First-principles data

cubic He (Fm-3m), at 4 GPa | rVV10 | mean electron effective mass: 0.86 m_e